HSEsol run on tetragonal Cd4Co in I4/m, no. 87 finished: unit-cell volume (Z = 2) = 179.6 Å³, volume per atom = 17.96 Å³